First-principles data

[perturbation theory (r2SCAN)] MgCdZn2Te4 (No. 82), temperature: 300, bands: hse06, carriers: electrons, doping: 19: optical dielectric constant (AMSET input) = 6.9
[perturbation theory (r2SCAN)] ZnRh2Se4 (No. 227), temperature: 600, bands: hse06, carriers: electrons, doping: 19: optical dielectric constant (AMSET input) = 14.4
[perturbation theory (r2SCAN)] ordered Sn0.2Ge0.8Te (No. 160), temperature: 600, bands: hse06, carriers: holes, doping: 19: optical dielectric constant (AMSET input) = 38.9